Simulation summary

Formula  Space group  Theory  Result
orthorhombic Cu3Sn  Pmmn  DFT (LDA)  cell volume 107.8 Å³; number of atoms in the cell 8
orthorhombic KAgO  Cmc21  DFT-PBEsol  unit cell volume 293.6 Å³; number of atoms in the cell 12
InN  P63/mmc  PET-OMAD-S (machine-learned potential)  conventional cell volume 51.89 Å³; number of atoms in the cell 4
B2 PdAl  Pm-3m  PBE0  unit cell volume 28.42 Å³; number of formula units Z 1; volume per atom 14.21 Å³